Task: estimate the r2SCAN+rVV10 result for K2OsCOBr5 (Pnma).
Answer: unit cell volume (40 atoms) 1073 Å³

Task: estimate the HSEsol result for Br6 Tl2 Zr1 (Fm-3m, No. 225).
Answer: unit cell volume (Z = 4) 1136 Å³

Q: What does DFT (r2SCAN) give for Ga1 Pd1 Zr1 (P-6m2, No. 187)?
A: The unit cell volume is 51.73 Å³ and the number of formula units Z is 1.

Task: estimate the rVV10 result for Hf1 Nb1 Se3 Te1 (Pm, No. 6).
Answer: unit cell volume (Z = 2) 304.4 Å³ and volume per atom 25.37 Å³

Task: estimate the r2SCAN0 result for cadmoselite (CdSe).
Answer: unit cell volume (Z = 2) 114.0 Å³ and volume per atom 28.50 Å³

Q: What does MS1 give for LiNbRhTl (F-43m)?
A: The unit cell volume is 253.5 Å³ and the number of atoms in the cell is 16.

Q: What does r2SCAN+rVV10 give for S1 Sb1 Sc2 (Pnma, No. 62)?
A: The unit cell volume (16 atoms) is 349.6 Å³.

Q: What does WC give for B2AsSb (P-4m2)?
A: The unit cell volume (Z = 1) is 64.24 Å³.

Q: What does hybrid DFT (HSE06) give for C1 Ge2 Si1 Sn4 (Amm2, No. 38)?
A: The unit cell volume is 398.7 Å³ and the number of formula units Z is 2.

Task: estimate the BEEF-vdW result for Mg2MnHf3Ir6 (Immm).
Answer: unit cell volume 391.7 Å³, number of formula units Z 2 and volume per atom 16.32 Å³

Task: estimate the DFT (PBEsol) result for Al1 B2 Fe2 (Cmmm, No. 65).
Answer: unit cell volume (Z = 2) 89.81 Å³ and volume per atom 8.981 Å³

Q: What does DFT (r2SCAN) give for Mg3 Mo1 O6 (R3, No. 146)?
A: The unit cell volume (hexagonal axes, 30 atoms) is 314.1 Å³.

Task: estimate the DFT (r2SCAN) result for Ge2 O7 Sc2 (P4<sub>3</sub>2<sub>1</sub>2, No. 96).
Answer: unit cell volume 508.1 Å³ and number of formula units Z 4

Task: estimate the DFT (PBE) result for Ga1 N1.
Answer: unit cell volume (4 atoms) 48.63 Å³

Task: estimate the vdW-DF2 result for Br2 Hf1 I4 Tl2 (C2/m, No. 12).
Answer: unit cell volume 744.8 Å³ and number of atoms in the cell 18

Task: estimate the DFT-LDA result for Au.
Answer: unit cell volume 66.23 Å³, number of atoms in the cell 4 and volume per atom 16.56 Å³

Q: What does DFT (r2SCAN) give for In1 N1 Ti2 Zr1 (P4/mmm, No. 123)?
A: The unit cell volume (5 atoms) is 79.90 Å³ and the volume per atom is 15.98 Å³.

Q: What does DFT (r2SCAN) give for Ge2 Y1 Zn4 (P-3m1, No. 164)?
A: The unit cell volume (Z = 1) is 136.2 Å³.

Q: What does vdW-DF give for M-YTaO<sub>4</sub>?
A: The unit cell volume is 311.5 Å³ and the number of formula units Z is 4.

Task: estimate the PBE+D3(BJ) result for Li1 O5 Ta2 (Pmmn, No. 59).
Answer: unit cell volume (16 atoms) 195.3 Å³

Q: What does hybrid DFT (HSE06) give for Al1 S1 Zr3 (Cmcm, No. 63)?
A: The unit cell volume is 398.7 Å³ and the number of formula units Z is 4.

Task: estimate the DFT (PBEsol) result for Hf3 N4 Zr1 (C2/m, No. 12).
Answer: unit cell volume 184.1 Å³ and number of formula units Z 2

Task: estimate the DFT (r2SCAN) result for body-centered cubic Na.
Answer: unit cell volume 75.45 Å³ and number of atoms in the cell 2

Q: What does DFT (r2SCAN) give for Au6 Mn1 Pd2 (C2/m, No. 12)?
A: The unit cell volume (Z = 2) is 299.7 Å³ and the volume per atom is 16.65 Å³.